| compound | space group | case | functional | remark | surface electron affinity [eV] |
|---|---|---|---|---|---|
| La3YO6 | R-3 | (14-50) surface, ending in O over LaO, from the bulk band edges | HSE06 hybrid DFT | - | -0.2 |
| dittmarite-type KMgPO₄·H₂O | - | (100) facet, O-terminated, with H beneath, from the bulk band edges | HSE06 hybrid DFT | - | 0.7 |
| GaFeCaO₄ | Cmcm | (010) facet, terminated by a half-occupied layer of O, with FeGa beneath, from the bulk band edges | HSE06 hybrid DFT | - | 4.7 |
| α-TeO₂ | - | (001) facet, O-terminated, with Te beneath, from the bulk band edges | HSE06 hybrid DFT | - | 2.5 |
| SnRb₂As₂ | Ibam | (010) facet, Rb-terminated, with As beneath, from the bulk band edges | HSE06 hybrid DFT | - | 1.6 |
| Ge₃S₂I₂ | C2/m | free-standing 2D crystal, 2L | HSE06 hybrid DFT | - | 3.9 |
| NiRb₂Sb₂ | Cmcm | (100) facet, 14.7-Å-thick slab | r2SCAN+rVV10 | - | 2.5 |
| SnS₂O₆F₂ | P2₁/c | (001) facet, O-terminated, with F beneath, from the bulk band edges | r2SCAN+rVV10 | - | 3.3 |
| ordered Ge₀.₂₅Si₀.₇₅ | Pmmn | (001) facet, H-terminated 16.4 Å slab | GGA-PBEsol | - | 3.9 |
| VTaCa₂O₆ | P2₁/c | (010) facet, terminated by 2 O, with Ca beneath, from the bulk band edges | HSE06 hybrid DFT | - | 3.0 |
| InCuAg₂Se₄ | I-42m | (100) facet, 3.6-Å-thick slab | HSE06 hybrid DFT | doubtful: this k-mesh is coarse for a metal | 5.5 |
| CrPrTeO₆ | P-31c | (10-10) facet, terminated by Cr (out of CrTe), with a half-occupied layer of O, a half-occupied layer of O, Te (out of CrTe) and Pr₂O₄ beneath, from the bulk band edges | HSE06 hybrid DFT | 4f levels left out | 2.3 |
| K₃BS₃ | P2₁/c | (10-1) facet, K-terminated, with KS beneath, from the bulk band edges | HSE06 hybrid DFT | - | 0.1 |
| PdPtSrO₆ | P312 | (11-20) facet, 5.2-Å-thick slab | r2SCAN meta-GGA | - | 5.9 |
| Na2Te | Fm-3m | (110) surface, ending in Na2Te over Na2Te, from the bulk band edges | r2SCAN+rVV10 | - | 2.3 |
| Ca2Ge | Pnma | (101) surface, ending in CaGe over Ca, from the bulk band edges | HSE06 hybrid DFT | - | 2.5 |
| beta-Sr₂SiO₄ | - | (010) facet, terminated by a half-occupied layer of Sr₂O₂, with Sr beneath, from the bulk band edges | HSE06 hybrid DFT | - | -1.1 |
| SnGa₄Sb₂Se | I-42m | (001) facet, terminated by a half-occupied layer of Ga, with SnSe beneath, from the bulk band edges | r2SCAN+rVV10 | - | 4.2 |
| AuLa₃SiS₇ | P6₃ | (11-20) facet, La-terminated, with S, La and 2 S beneath, from the bulk band edges | HSE06 hybrid DFT | - | 2.0 |
| ordered ZnTe₀.₂₅Se₀.₇₅ | R3m | (11-20) facet, Zn₄TeSe₃-terminated, with Zn₄TeSe₃ beneath, from the bulk band edges | HSE06 hybrid DFT | - | 3.9 |
| Y₁₃La₃O₂₄ | C2 | (21-1) facet, terminated by 2 O, with O beneath, from the bulk band edges | HSE06 hybrid DFT | - | 1.3 |
| La2BiCuS5 | Pnma | (101) surface, ending in LaS over Bi, from the bulk band edges | HSE06 hybrid DFT | - | 3.8 |
| Ga₂SrSe₄ | Cccm | (011) facet, terminated by 2 Se, with Ga beneath, from the bulk band edges | r2SCAN+rVV10 | - | 4.1 |
| wurtzstannite MnCu₂GeS₄ | - | (120) facet, CuS-terminated, with MnS and S beneath, from the bulk band edges | r2SCAN meta-GGA | - | 4.0 |